Computed values

r²SCAN predicts that Cs2RbYF6 (Fm-3m, #225) has an elastic constant (C11) of 72.2 GPa, an elastic constant (C12) of 12.0 GPa and an elastic constant (C44) of 5.6 GPa.
HSE06 gives Cu2ZnSiTe3S (Cm, #8) a volume of 24.5 Å³ per atom.